Computed values

GaMn2Y6 in Immm was studied in r²SCAN, where its energy above hull equals 81 meV/atom, its cohesive energy equals 3.91 eV/atom, its states at Fermi level equals 0.80 per eV per atom, its unenhanced Sommerfeld coefficient equals 17.01 mJ/(mol K²) and its density equals 4.93 g/cm³.
Within r²SCAN, Pt3FeCa2Si4 in P-4m2 is found to have an energy above hull of 19 meV/atom, a cohesive energy of 5.32 eV/atom, a states at Fermi level of 0.37 per eV per atom, an unenhanced Sommerfeld coefficient of 8.7 mJ/(mol K²), a density of 8.10 g/cm³ and a formation energy with spin-orbit coupling of -0.858 eV/atom.
TiVCr in Imma was studied in r²SCAN, where its energy above hull equals 77 meV/atom, its cohesive energy equals 4.21 eV/atom, its states at Fermi level equals 1.34 per eV per atom, its unenhanced Sommerfeld coefficient equals 9.48 mJ/(mol K²) and its density equals 5.97 g/cm³.
Within r²SCAN, Ga4V5 in I4/mmm is found to have an energy above hull of 105 meV/atom, a cohesive energy of 4.05 eV/atom, a states at Fermi level of 0.46 per eV per atom, an unenhanced Sommerfeld coefficient of 9.81 mJ/(mol K²) and a density of 7.02 g/cm³.
Sc2Fe2O7 in Fd-3m was studied in r2SCAN+U, where its isochoric heat capacity (50 K) equals 26 J/(mol K), its isochoric heat capacity (100 K) equals 86 J/(mol K), its isochoric heat capacity (200 K) equals 174 J/(mol K), its isochoric heat capacity (298 K) equals 217 J/(mol K), its isochoric heat capacity (600 K) equals 257 J/(mol K) and its isochoric heat capacity (1000 K) equals 268 J/(mol K).
RuHf2 in P4/mmm was studied in PBEsol+DMFT, where its electronic heat capacity coefficient γ equals 5.457 mJ/(mol K²).
Ga2Zn2Ir3 in R-3m was studied in r²SCAN, where its energy above hull equals 109 meV/atom, its cohesive energy equals 4.59 eV/atom, its states at Fermi level equals 0.42 per eV per atom, its unenhanced Sommerfeld coefficient equals 6.86 mJ/(mol K²), its density equals 13.42 g/cm³ and its formation energy with spin-orbit coupling equals -0.288 eV/atom.
GaNiAuBa in R3m was studied in PBEsol+DMFT, where its electronic heat capacity coefficient γ equals 8.504 mJ/(mol K²).
SnZr2Ca3N6 in C2/m was studied in r²SCAN, where its isochoric heat capacity (50 K) equals 28 J/(mol K), its isochoric heat capacity (100 K) equals 92 J/(mol K), its isochoric heat capacity (200 K) equals 193 J/(mol K), its isochoric heat capacity (298 K) equals 240 J/(mol K), its isochoric heat capacity (600 K) equals 282 J/(mol K) and its isochoric heat capacity (1000 K) equals 293 J/(mol K).
PtTi in P21/m was studied in r²SCAN, where its energy above hull equals 0.0 meV/atom, its cohesive energy equals 6.19 eV/atom, its states at Fermi level equals 0.62 per eV per atom, its unenhanced Sommerfeld coefficient equals 2.94 mJ/(mol K²), its density equals 13 g/cm³ and its formation energy with spin-orbit coupling equals -0.999 eV/atom.
Rh3Co2V3 in Pmmm was studied in r²SCAN, where its energy above hull equals 100 meV/atom, its cohesive energy equals 5.21 eV/atom, its states at Fermi level equals 0.67 per eV per atom, its unenhanced Sommerfeld coefficient equals 12.64 mJ/(mol K²) and its density equals 9.46 g/cm³.
PtCo3N in Pm-3m was studied in PBEsol+DMFT, where its electronic heat capacity coefficient γ equals 95.50 mJ/(mol K²).